Formula; Space group; Case; Theory; Remark; Result
La4Mn3TiO12; P-1, No. 2; -; r²SCAN+U; -; average volume per atom 12.5 Å³/atom
ScIn2AlO6; R3, No. 146; -; r2SCAN meta-GGA; -; "ordinary refractive index 2.055; nc 1.990"
La4P3S; Cmmm; -; r²SCAN+rVV10; -; "CIELAB lightness L* 61; CIELAB a* (+ red, − green) -1; color parameter b* 1; C* 2"
IrRhPt10; C2/m, No. 12; +1.5% (001) biaxial strain; PET-MAD-S 1.6 (machine-learned potential); -; average volume per atom 15.3 Å³/atom
MnAuZn2; I-4m2; -; r2SCAN meta-GGA; metallic, and in good metals electrons carry most of the heat; "ratio of bulk modulus to shear modulus 3.65; longitudinal elastic wave velocity (vl) 3.80 km/s; shear sound velocity 1.70 km/s; Debye velocity 1.92 km/s; Debye temperature 232 K; lower limit of lattice thermal conductivity 0.66 W/m·K"
Cd0.625Zn0.375Se/Zn0.4375Mg0.5625S0.4375Se0.5625, strained to InP (001); -; -; HSE06 with spin–orbit coupling; -; "conduction band offset of Zn0.4375Mg0.5625S0.4375Se0.5625 with respect to Cd0.625Zn0.375Se 0.845 eV; valence band offset of Cd0.625Zn0.375Se with respect to Zn0.4375Mg0.5625S0.4375Se0.5625 0.562 eV; theoretical energy gap of Cd0.625Zn0.375Se 1.62 eV; theoretical energy gap of Zn0.4375Mg0.5625S0.4375Se0.5625 3.03 eV"
Sn5SbTe4; I4/mmm, No. 139; -; r²SCAN+rVV10; -; total DOS at the Fermi energy calculated with SOC 0.25 per eV per atom
GaGeAsS; P3m1, No. 156; calculated at 600 K; r²SCAN+rVV10; -; "cubic force at classical thermal amplitudes (% of harmonic) 23; 100 × τ_4ph⁻¹/τ_total⁻¹ for heat-carrying modes 15; coherences' conductivity κC as a percentage of total lattice thermal conductivity 1"